Computed values

rhombohedral BaMg₂Zn₂Sn₂ (space group #166) was studied in r²SCAN, where its Sn-site Vzz equals -6.32 ×10²¹ V/m² and its electric field gradient asymmetry η at the tin nucleus equals 0.00.
Within r²SCAN, monoclinic Ag₂CdSiS₃Te (space group #8) (+0.8% isotropic strain within the (001) plane) is found to have a volume per atom of 24.3 Å3/atom.
monoclinic Ag₂HgSiSe₃Te (space group #8) was studied in r²SCAN, where its cell parameter a equals 8.532 Å, its unit-cell edge length b equals 8.375 Å, its c equals 7.359 Å, its crystallographic density Dx equals 6.188 g/cm³, its mean nearest-neighbor separation equals 2.462 Å and its β angle of the conventional unit cell equals 124.4 °.
Within r²SCAN, zinc blende beryllium sulphide (space group #216) (-2% axial strain in the [110] direction) is found to have a lowest q = 0 optical phonon frequency ν_opt (minus sign if imaginary) of 557.3 cm-1, a Tr(κL)/3 at 300 K of 155.5 W m-1 K-1 and an isotropic average of the lattice thermal conductivity tensor at 300 K in the absence of isotopic disorder of 169.5 W m-1 K-1.
Within WC, MgCd5S6 (space group Cm) is found to have a calculated minimum direct band gap of 1.460 eV.
Substitutional fluorine on the sulfur site in orthorhombic Sc₂SeS₂ (space group #71) was studied in HSE06, where its (0/+) thermodynamic transition level above the valence band edge equals 2.11 eV and its (0/+) thermodynamic transition level below the conduction band edge equals 0.02 eV.
cubic antiperovskite Sr3GeO (space group Pm-3m) was studied in SevenNet-l3i5 (machine-learned potential), where its enthalpy of formation equals -1.41 eV per atom.
Bi2NiTcO6 (space group P21/c) was studied in HSE06, where its magnitude of the largest Tc magnetic moment within atomic spheres equals 1.72 Bohr magnetons and its magnitude of the largest Ni magnetic moment within atomic spheres equals 1.70 Bohr magnetons.
Ag(001) on YF3(001) (β-YF3 structure) was studied in r2SCAN+rVV10 with HSE06 band edges, where its n-SBH equals 4.23 eV.
Within r²SCAN, rhombohedral DyAl₃ (space group #166) is found to have an average self-force constant of Dy of 161 N/m and an average self-force constant of Al of 98 N/m.
Within r²SCAN, CaMg2Pd2As2 (space group R-3m) is found to have an unscreened Drude ħω_p of 3.50 eV, a lowest unscreened intraband plasma energy over electric-field directions of 3.41 eV, a lowest plasmon energy of 14.22 eV, a percentage of solar radiation absorbed by an opaque slab of 58 %, a T_vis of a 10 nm film of 42 % and a spectral width of the hyperbolic regime of 0.00 eV.
monoclinic SiTeCl (space group #12) was studied in r2SCAN+rVV10, where its absolute value of eQV_zz/h at the chlorine nucleus equals 39.1 MHz and its frequency of the uppermost Cl NQR line equals 19.5 MHz.
Within r2SCAN+rVV10, Pd3VTe4 (space group R3m) is found to have an intensity reflection coefficient at 450 nm of 42 %, an intensity reflection coefficient at 550 nm of 41 %, an intensity reflection coefficient at 633 nm of 43 % and an intensity reflection coefficient at 650 nm of 43 %.
monoclinic VTcSe₄ (space group #8) was studied in r2SCAN+rVV10, where its absolute value of eQV_zz/h at the technetium nucleus equals 35.1 MHz and its frequency of the uppermost Tc NQR line equals 5.49 MHz.
Sr(NO3)2 (space group Pa-3) was studied in r²SCAN, where its bulk/shear modulus ratio equals 2.66, its longitudinal sound velocity equals 4.31 km s⁻¹, its shear wave velocity equals 2.16 km s⁻¹, its average elastic wave velocity vm equals 2.42 km s⁻¹, its Debye temperature TD equals 306 K and its lower limit of lattice thermal conductivity equals 0.87 W m-1 K-1. In experiments on it, the longitudinal speed of sound is 4.04 km/s (298 K, Hill average of single-crystal elastic constants), the transverse speed of sound is 2.152 km/s (298 K, Hill average of single-crystal elastic constants) and the Debye temperature is 211 K (from elastic constants, NO3 counted as one unit).
tetragonal Sr₄PBiO (space group #107) was studied in LAK (remark: doubtful: it includes the strain energy of another functional's geometry), where its enthalpy of formation equals -1.65 eV per atom.
Within HSE06, trigonal Sc₃Pt₂ (space group #164) is found to have an electronic density of states near the Fermi level (within about 0.2 eV) of 0.423 states/eV per atom.
rhombohedral KAl₁₁O₁₆F₂ (space group #166) was studied in r²SCAN, where its volume per atom equals 10.7 Å3/atom.
Within r2SCAN+rVV10, inverse spinel magnesium ferrite (space group #74) (remark: without LO-TO splitting) is found to have a highest phonon wavenumber at q = 0 (without LO–TO splitting) of 686 cm-1.
monoclinic RbPb₂NpBr₈ (space group #10) was studied in r2SCAN+rVV10, where its calculated band-gap energy equals 1.84 eV.
tetragonal V₄WRu₅ (space group #123) was studied in r²SCAN, where its enthalpy of formation equals -0.21 eV per atom.
Within r²SCAN, hexagonal Hf₄AuAlN₂ (space group #187) is found to have a Hf 5d projected DOS at the Fermi level (states/eV per Hf atom) of 0.46, an Au 5d projected DOS at the Fermi level (states/eV per Au atom) of 0.11, an Al 3p projected DOS at the Fermi level (states/eV per Al atom) of 0.12 and a N 2p projected DOS at the Fermi level (states/eV per N atom) of 0.057.
Within HSE06, orthorhombic BaAl₄O₇ (space group #62) is found to have a calculated Eg^dir of 6.13 eV and a calculated band gap in the presence of spin-orbit coupling of 6.03 eV.
orthorhombic K₂LiMnAs₂ (space group #72) was studied in r2SCAN+rVV10, where its μ_Mn equals 3.87 Bohr magnetons and its μ_As equals -0.10 Bohr magnetons.